Computed values

According to r²SCAN, YCu4P2 (P42/mnm, no. 136) has a unit cell volume of 196.5 Å³, a number of formula units Z of 2 and a volume per atom of 14.03 Å³.

According to r²SCAN, PbTiO4 (I41md, no. 109) has a unit cell volume (24 atoms) of 291.6 Å³.

According to r²SCAN+SOC, ZnCd3Sb4P4 (P1, no. 1) has a unit cell volume of 309.1 Å³, a number of formula units Z of 1 and a volume per atom of 25.76 Å³.

According to r²SCAN+rVV10, TlLaTe2 (P4/mmm, no. 123) has a unit cell volume of 130.6 Å³, a number of formula units Z of 1 and a volume per atom of 32.66 Å³.

According to HSE06, La8Ga2Ti2O19 (Pm, no. 6) has a unit cell volume of 492.3 Å³ and a number of atoms in the cell of 31.

At the r²SCAN+U level, CrV(P2O7)2 (P1) shows a unit cell volume of 252.0 Å³ and a number of formula units Z of 1.

According to PET-OMat-S (machine-learned potential), Rb4HfS4 (I-42m, no. 121) has a unit cell volume of 841.3 Å³ and a number of formula units Z of 2.

According to r²SCAN, Sc3MgIn2 (C2/m, no. 12) has a unit cell volume (24 atoms) of 536.9 Å³.

According to r²SCAN+rVV10, NaBa4TlN2 (Amm2, no. 38) has a unit cell volume (Z = 2) of 497.9 Å³ and a volume per atom of 31.12 Å³.

According to PET-MAD-S 1.6 (machine-learned potential), In2TeS (Pmn21, no. 31) has a unit cell volume of 234.5 Å³ and a number of formula units Z of 2.

According to r²SCAN+D3(BJ), YHfCu (P4/nmm, no. 129) has a unit cell volume (Z = 2) of 130.9 Å³.

At the vdW-DF-cx level, AlBNAs (P-6m2, no. 187) shows a unit cell volume of 64.63 Å³ and a number of atoms in the cell of 4.

At the r²SCAN+U level, GaTi7F24 (P-1, no. 2) shows a unit cell volume of 430.7 Å³ and a number of formula units Z of 1.

At the r²SCAN level, AgScS2 (R-3m, no. 166) shows a unit cell volume (hexagonal axes, Z = 3) of 276.1 Å³.

According to r²SCAN, Pd3Cu22Ag2Au9 (C2/m, no. 12) has a unit cell volume of 985.7 Å³, a number of atoms in the cell of 72 and a volume per atom of 13.69 Å³.

According to PBE, Ta3S4 (C2/m, no. 12) has a unit cell volume (14 atoms) of 245.1 Å³.

According to PBE, ordered Sn0.5Ge0.5Te2 (Cmc21, no. 36) has a unit cell volume of 796.6 Å³ and a number of atoms in the cell of 24.

At the r²SCAN level, Y2Ag2Al3 (C2/m, no. 12) shows a unit cell volume (Z = 2) of 286.9 Å³.

At the r²SCAN+U level, Na2FeO3 (C2, no. 5) shows a unit cell volume (24 atoms) of 257.0 Å³.

According to vdW-DF2, AgInS2 (R-3m, no. 166) has a unit cell volume (hexagonal axes) of 270.7 Å³, a number of formula units Z of 3 and a volume per atom of 22.56 Å³.

At the r²SCAN level, Li2TaO3 (Immm, no. 71) shows a unit cell volume (Z = 2) of 109.2 Å³.

According to r²SCAN, Hg2ZnS3 (I-4m2) has a unit cell volume of 285.0 Å³ and a number of atoms in the cell of 12.

According to PBE, Li2AuCuCd4 (R3m, no. 160) has a unit cell volume (hexagonal axes, 24 atoms) of 430.7 Å³ and a volume per atom of 17.95 Å³.

At the r²SCAN-L level, Ta3AuZn2 (P4/mmm, no. 123) shows a unit cell volume (Z = 1) of 98.53 Å³.

At the r²SCAN+D4 level, MgK2ZnF6 (Fm-3m, no. 225) shows a unit cell volume of 514.0 Å³ and a number of atoms in the cell of 40.

At the r²SCAN+rVV10 level, K2CaHfSe4 (P2/c) shows a unit cell volume of 438.2 Å³ and a number of atoms in the cell of 16.

At the PET-OMat-S (machine-learned potential) level, LaY5Al4 (P4/mmm) shows a unit cell volume (Z = 1) of 258.2 Å³.

At the MACE-MPA-0 (machine-learned potential) level, InGaNSb (R3m, no. 160) shows a unit cell volume (hexagonal axes) of 266.7 Å³, a number of atoms in the cell of 12 and a volume per atom of 22.22 Å³.

According to mBEEF, CrNiGe (P63/mmc) (remark: not the ground state; doubtful) has a unit cell volume (Z = 2) of 76.42 Å³.

At the r²SCAN+rVV10 level, MgSc2WTe6 (C2/m) shows a unit cell volume (40 atoms) of 1149 Å³ and a volume per atom of 28.72 Å³.

At the r²SCAN level, Ca3WO6 (R3, no. 146) shows a unit cell volume (hexagonal axes) of 399.3 Å³, a number of formula units Z of 3 and a volume per atom of 13.31 Å³.

At the PET-OMat-S (machine-learned potential) level, Co2Si3 (P-3m1, no. 164) shows a unit cell volume of 59.92 Å³, a number of atoms in the cell of 5 and a volume per atom of 11.98 Å³.